Computed values

According to r2SCAN+rVV10, SrBi2As2 [No. 166] has a wavelength (dip in reflectance) of 680 nm and a reflectance (dip in reflectance) of 36 %.
According to r2SCAN, HoPt [No. 62] has a wavelength (dip in reflectance) of 540 nm and a reflectance (dip in reflectance) of 42 %.
According to r2SCAN, BaVN3 [No. 11] has a wavelength (dip in reflectance) of 570 nm and a reflectance (dip in reflectance) of 31 %.
At the r2SCAN level, Y2AgIn2 [No. 12] shows a wavelength (dip in reflectance) of 400 nm and a reflectance (dip in reflectance) of 36 %.
According to r2SCAN, NbPt2Cu [No. 123] has a wavelength (dip in reflectance) of 420 nm and a reflectance (dip in reflectance) of 53 %.
According to r2SCAN, Ba4Zn3Si5 [No. 187] has a wavelength (dip in reflectance) of 390 nm and a reflectance (dip in reflectance) of 33 %.
At the r2SCAN level, Zr12Zn3In [No. 123] shows a wavelength (dip in reflectance) of 430 nm and a reflectance (dip in reflectance) of 49 %.
At the r2SCAN level, Sc3RhGaAl2Si2 [No. 38] shows a wavelength (dip in reflectance) of 520 nm and a reflectance (dip in reflectance) of 45 %.
At the r2SCAN level, GaZrSe [No. 139] shows a wavelength (dip in reflectance) of 440 nm and a reflectance (dip in reflectance) of 41 %.
According to r2SCAN, MgCu [No. 221] has a wavelength (dip in reflectance) of 670 nm and a reflectance (dip in reflectance) of 69 %.
According to r2SCAN, Ti2NiPt [No. 59] has a wavelength (dip in reflectance) of 530 nm and a reflectance (dip in reflectance) of 51 %.
According to r2SCAN, Sc6MgBi2 [No. 189] has a wavelength (dip in reflectance) of 520 nm and a reflectance (dip in reflectance) of 38 %.
According to r2SCAN, CeAl2 [Fd-3m] has a wavelength (dip in reflectance) of 630 nm and a reflectance (dip in reflectance) of 53 %.
At the r2SCAN level, YIrPtSi2 [No. 129] shows a wavelength (dip in reflectance) of 480 nm and a reflectance (dip in reflectance) of 41 %.
At the r2SCAN level, LaNiAsN [No. 129] shows a wavelength (dip in reflectance) of 700 nm and a reflectance (dip in reflectance) of 25 %.
According to r2SCAN, ScZr2SnC [No. 123] has a wavelength (dip in reflectance) of 490 nm and a reflectance (dip in reflectance) of 40 %.
According to r2SCAN, Sr2CuGeSi2 [No. 69] has a wavelength (dip in reflectance) of 400 nm and a reflectance (dip in reflectance) of 41 %.
According to r2SCAN, BaScO3 [Pm-3m] has a wavelength (dip in reflectance) of 520 nm and a reflectance (dip in reflectance) of 1 %.
According to r2SCAN, Mg4Pd2PtAu [No. 166] has a wavelength (dip in reflectance) of 500 nm and a reflectance (dip in reflectance) of 55 %.
According to r2SCAN, Co2TaGa [No. 225] has a wavelength (dip in reflectance) of 490 nm and a reflectance (dip in reflectance) of 49 %.
At the r2SCAN level, NbNi4Au [No. 216] shows a wavelength (dip in reflectance) of 580 nm and a reflectance (dip in reflectance) of 55 %.
According to r2SCAN, Ca3ScSe4 [No. 123] has a wavelength (dip in reflectance) of 650 nm and a reflectance (dip in reflectance) of 8 %.
According to r2SCAN+rVV10, La5BiS4 [No. 139] has a wavelength (dip in reflectance) of 390 nm and a reflectance (dip in reflectance) of 17 %.
According to r2SCAN, SrPdPt2Ga4 [No. 166] has a wavelength (dip in reflectance) of 410 nm and a reflectance (dip in reflectance) of 31 %.